CaP (calcium monophosphide) (space group P-6m2, No. 187); r²SCAN (remark: signs depend on the cell's orientation); ionic Pockels tensor component r22^ion 0.11 pm/V
Ba7Ti2Nb4O21 (space group R-3m), at 300 K; r²SCAN; phonon frequency below which 50% of the heat is carried for a grain size of 100 nm 65 1/cm; phonon frequency below which 90% of the heat is carried for a grain size of 100 nm 271 1/cm
In7Ge3 (space group P2_1/m, No. 11); r²SCAN; theoretical density 6.63 g/cm³; cohesion energy 2.82 eV per atom; electronic DOS g(E_F) 0.33 per eV per atom
LaPdPt4 (space group P-6m2, No. 187); r²SCAN; stiffness coefficient c11 278 GPa; stiffness coefficient c12 143 GPa; stiffness coefficient c13 125 GPa; stiffness coefficient c33 326 GPa; stiffness coefficient c44 69.6 GPa
MoP2S2 (space group P3m1, No. 156); HSE06+D3; average volume per atom 17.6 Å³ per atom
Tl2GaGe2Si2BO12 (space group C2/c), (011) surface; r²SCAN; E_surf 0.81 J m⁻²
ordered Ge0.4Sn0.6 (space group R3m, No. 160), biaxial ε_∥ = +1.5%, (0001) plane; PBEsol; E_strain 4.288 meV/atom; mean in-plane normal stress in the tension-positive convention 1.523 GPa
Li2VI4 (space group Cmmm, No. 65); r²SCAN+U+rVV10; largest sphere-integrated spin magnetic moment 2.71 Bohr magnetons